Calculated properties

ZnSnF<sub>6</sub> (zinc hexafluorostannate) (space group R-3), mobile electrons | r2SCAN + spin-orbit coupling | 600 K Seebeck coefficient when doped to 1e+18 carriers per cubic centimeter: -505 uV/K | 600 K Seebeck coefficient when doped to 1e+19 carriers per cubic centimeter: -309 uV/K | 600 K Seebeck coefficient when doped to 1e+20 carriers per cubic centimeter: -132 uV/K
marcasite-type ruthenium diphosphide (space group Pnnm) | HSE06 + spin-orbit coupling | electrical conductivity per relaxation time σ/τ of the undoped material at 600 K: 0.00038 ×10¹⁸ per Ω m s | electrical conductivity per relaxation time σ/τ of the undoped material at 900 K: 0.021 ×10¹⁸ per Ω m s
ZnGaAlTe2Se2 (space group P1) | r2SCAN+rVV10 | B/G ratio: 1.67 | longitudinal wave velocity: 3.83 km/s | transverse wave speed c<sub>T</sub>: 2.21 km/s | v<sub>m</sub>: 2.45 km/s | θ<sub>Debye</sub>: 243 K | κ<sub>L</sub>,min: 0.51 W/mK
In5GaAs4Sb2 (space group P3m1) | PET-OMAD-S (machine-learned potential) | second-order elastic constant C<sub>44</sub>: 20.73 GPa | ν (Hill average): 0.301 | empirically estimated Vickers hardness: 3.357 GPa | polycrystalline longitudinal sound velocity: 3.741 km/s | polycrystalline transverse sound velocity: 1.994 km/s | Debye characteristic temperature from elastic data: 215.0 K
Sr<sub>3</sub>As<sub>2</sub> (tristrontium diarsenide) (space group Pnma) | r2SCAN and r2SCAN+rVV10 | highest polar longitudinal optical phonon frequency: 202 1/cm
SrCu4Sb2 (space group P42/mnm) | r2SCAN meta-GGA | electric field gradient V<sub>zz</sub> at Sr: -2.97 ×10²¹ V/m² | η of the EFG at Sr: 0.42 | Sr quadrupolar coupling constant C<sub>Q</sub> (absolute value): 21.9 MHz | highest Sr NQR frequency: 3.59 MHz | electric field gradient V<sub>zz</sub> at Cu: -0.67 ×10²¹ V/m² | η of the EFG at Cu: 0.48
LiSbO<sub>3</sub> (lithium metaantimonate) (space group Pnna) | r2SCAN meta-GGA | Froehlich coupling parameter of the electron polaron: 1.91 | electron polaron stabilization energy: 135 meV | electron-polaron mass m<sub>pol</sub>: 0.63 mₑ | dimensionless Fröhlich hole–phonon coupling constant: 4.99 | hole polaron stabilization energy: 369 meV | mean polar LO phonon energy: 69 meV
NdSb<sub>3</sub>Se<sub>6</sub> (space group P2<sub>1</sub>/m) | HSE06 hybrid DFT (remark: 4f levels left out) | computed minimum direct energy gap: 1.18 eV | bandgap calculated with spin–orbit coupling (SOC): 1.03 eV
MgAu5Zn6 (space group Immm) | r2SCAN meta-GGA | cell volume per atom: 16 Å³/atom
RuCo<sub>3</sub>Sc<sub>2</sub> (space group R-3m) | r2SCAN meta-GGA | Sc 3d orbital occupancy per atom: 1.9 | scandium 3d band centre (filled states only, Fermi level at zero): -2.13 eV | Co 3d orbital occupancy per atom: 7.8 | cobalt 3d band centre (filled states only, Fermi level at zero): -2.52 eV | Ru 4d orbital occupancy per atom: 7.5 | ruthenium 4d band centre (filled states only, Fermi level at zero): -2.78 eV
BaSF (space group C2/m) | r2SCAN meta-GGA | S quadrupolar coupling constant C<sub>Q</sub> (absolute value): 46.3 MHz | highest S NQR frequency: 23.2 MHz | electric field gradient V<sub>zz</sub> at F: -0.53 ×10²¹ V/m² | η of the EFG at F: 0.63
InAgBaSe<sub>3</sub> (space group P2<sub>1</sub>/m), hole carriers | r2SCAN + spin-orbit coupling (remark: The undoped crystal's own electrons and holes change the coefficient by 10 μV/K or more up to 10¹⁸ per cm³ at 900 K, and the second set's often at heavier doping and lower temperature too. Those values hang on the gap, and on giving electrons and holes the same relaxation time. r2SCAN usually makes a gap too narrow. HSE06 gives these bands a gap of 1.30 eV) | max. power factor/τ (T = 300 K): 7.5 ×10¹⁰ W/(m K² s) | max. power factor/τ (T = 600 K): 13 ×10¹⁰ W/(m K² s) | max. power factor/τ (T = 900 K): 16 ×10¹⁰ W/(m K² s)